compound & symmetry & case & method & result \\
\hline
Ni2FeAl & Fm-3m & - & r2SCAN & incompressibility 182 GPa \\
orthorhombic Ca5Al2Bi6(010) surface & Pbam & top layer half a layer of CaBi2, then Ca & r2SCAN+rVV10 & surface relaxation Δz of the outer Ca atoms (relative to the slab center, outward positive) 0.01 angstrom \\